DFT results

ordered Ga0.25Sc0.75N (space group Pmm2)
functional: PET-MAD-S 1.6 (machine-learned potential)
unit cell volume (8 atoms): 102.2 Å³

F8GePb (space group R-3)
functional: r²SCAN
cell volume V (hexagonal axes): 362.1 Å³
number of atoms in the cell: 30

Ga2N3Y (space group P2_1/m)
functional: DFT-LDA
unit cell volume (Z = 2): 149.1 Å³
volume per atom: 12.42 Å³

B8Hf3PbTi2 (space group P-6m2)
functional: r²SCAN
cell volume V (14 atoms): 154.7 Å³

PaAsTe (space group P4/nmm)
functional: r²SCAN
cell volume (Z = 2): 155.9 Å³

γ-NOTa
functional: GGA-PBE
unit-cell volume (24 atoms): 330.1 Å³
volume per atom: 13.75 Å³

alpha-PbO2-type O2Sn
functional: SevenNet-0 (machine-learned potential)
volume of the unit cell: 148.6 Å³
number of atoms in the cell: 12
volume per atom: 12.38 Å³

Co6Pd3Rh (space group Amm2)
functional: GGA-PBEsol
volume of the unit cell (20 atoms): 242.5 Å³

InK2Sb2Tl (space group Cm)
functional: TPSSh
unit-cell volume: 454.7 Å³
number of formula units Z: 2
volume per atom: 37.89 Å³

B2Cs4LiNaP4 (space group Cm)
functional: r2SCAN+rVV10
unit-cell volume (24 atoms): 720.6 Å³

perovskite F3KMg
functional: HSE
unit cell volume: 64.25 Å³
number of atoms in the cell: 5

MnSiTa (space group P-62m)
functional: PET-OMat-S (machine-learned potential)
volume of the unit cell (9 atoms): 123.9 Å³

Cu3InS4Sr (space group Ama2)
functional: r²SCAN
conventional cell volume: 727.9 Å³
number of atoms in the cell: 36
volume per atom: 20.22 Å³

CdMgSeTe (space group P4/mmm)
functional: GGA-PBEsol
cell volume (4 atoms): 95.78 Å³

Cd2HgS4Zn (space group Pm)
functional: DFT-LDA
unit-cell volume (8 atoms): 184.3 Å³
volume per atom: 23.04 Å³

In2Ga2As3Sb (space group Amm2)
functional: PET-MAD-S 1.6 (machine-learned potential)
unit cell volume: 433.3 Å³
number of atoms in the cell: 16

Co2Zr (space group Fd-3m)
functional: GGA-PBE
cell volume V (Z = 8): 326.9 Å³
volume per atom: 13.62 Å³

Br5Cs2Li2Na (space group P1)
functional: GGA-PBEsol
unit-cell volume (10 atoms): 325.5 Å³

Nb5O16Ru3 (space group P-42_1m)
functional: r²SCAN
conventional cell volume (48 atoms): 544.3 Å³
volume per atom: 11.34 Å³

GeRa2SiSr2 (space group P-4m2)
functional: HSE
volume of the conventional unit cell: 255.1 Å³
number of formula units Z: 1

Ga3AlSb4 (space group R3m)
functional: r2SCAN+D3(BJ)
unit-cell volume (hexagonal axes): 686.2 Å³
number of formula units Z: 3

Cu4W (space group I4/mmm)
functional: SG4
unit cell volume (10 atoms): 123.3 Å³

Ge3O8Sn (space group C2/m)
functional: GGA-PBEsol
unit cell volume: 242.0 Å³
number of formula units Z: 2
volume per atom: 10.09 Å³

Al2NbW5 (space group P-4m2)
functional: r²SCAN
cell volume V (8 atoms): 125.1 Å³